Formula	Space group	Functional	Atomization energy per atom with SOC [eV per atom]
ordered Hf0.75Zr0.25S2	R-3m, #166	r2SCAN+rVV10	5.91
AlTaO4	Pnc2, #30	DFT (r2SCAN)	6.91
Rb3TaCl2F6	C2/m, #12	DFT (r2SCAN)	4.50
Li6WO6	R-3, #148	DFT (r2SCAN)	4.92